{"formula": "Sc2S", "sg": "P-3m1", "case": "+3.6% uniaxial deformation along [1-100]", "xc": "DFT-r2SCAN", "density of electronic states g(E) within roughly 0.2 eV on either side of the Fermi level [states/eV per atom]": 1.008, "average electron speed at the Fermi level [10⁵ m/s]": 2.420, "strain energy [meV atom⁻¹]": 8.686, "uniaxial normal stress (compression negative) [GPa]": 3.825}
{"formula": "Al2InAs3", "sg": "Cc", "xc": "DFT-HSE06", "optical dielectric constant": 9.00, "real part of the refractive index": 3.00, "birefringence Δn": 0.025, "R (below Eg)": 0.250, "clamped-ion polarisability [Å³ per formula unit]": 25.3}
{"formula": "Pt2PdCoO6(021) surface", "sg": "Cmmm", "case": "terminated by 2 O over O", "xc": "r²SCAN+U", "offset of the empty surface band minimum below the bulk CBM [eV]": 0.47, "half the trace of the surface stress tensor (tensile positive) [N/m]": 2.2}
{"formula": "Eu3B2S6", "sg": "C2/c", "xc": "DFT-r2SCAN", "energy above the ground-state hull [meV atom⁻¹]": 0.0, "cohesive energy of the solid [eV atom⁻¹]": 4.92, "mass density [g/cc]": 4.56}
{"formula": "IrAsSe", "sg": "Pca21", "xc": "DFT-r2SCAN", "bulk modulus B [GPa]": 166}
{"formula": "SnCuLi2", "sg": "F-43m", "xc": "DFT-r2SCAN", "magnetic moment [μB/atom]": 0.00}
{"formula": "beta-Bi2O3", "xc": "DFT-r2SCAN", "mass density [g/cc]": 8.88, "ΔE vs. competing phases [meV atom⁻¹]": 10, "cohesive energy of the solid [eV atom⁻¹]": 3.86, "expt.": "density 9.14 g/cm³ (β, tetragonal); Bi2O3 (P21/c): cohesive energy 3.61 eV per atom (heats of formation)"}
{"formula": "NbFeBa2O6", "sg": "Fm-3m", "xc": "r²SCAN+U", "average volume per atom [Å^3/atom]": 13.4}
{"formula": "AgNO3", "sg": "Pbca", "case": "electrons", "xc": "HSE06 + spin-orbit coupling", "maximum PF/τ at 300 K [×10¹⁰ W/(m K² s)]": 4.3, "maximum PF/τ at 600 K [×10¹⁰ W/(m K² s)]": 9.6, "maximum PF/τ at 900 K [×10¹⁰ W/(m K² s)]": 13}
{"formula": "C2/c GdNbO4(010) on P42/mnm TiO2(100)", "xc": "r²SCAN+rVV10 with HSE06 band edges", "remark": "4f levels left out", "band offset VBM(GdNbO4) − VBM(TiO2) [eV]": -0.500, "band offset CBM(GdNbO4) − CBM(TiO2) [eV]": 1.31}
{"formula": "stannite HgCu2SiTe4", "case": "negative charge carriers (e⁻)", "xc": "HSE06 + spin-orbit coupling", "maximum PF/τ at 300 K [×10¹⁰ W/(m K² s)]": 4.5, "maximum PF/τ at 600 K [×10¹⁰ W/(m K² s)]": 13, "maximum PF/τ at 900 K [×10¹⁰ W/(m K² s)]": 25}
{"formula": "CoFe5", "sg": "P2/m", "xc": "DFT (LDA)", "magnetic moment [μB/atom]": 2.26}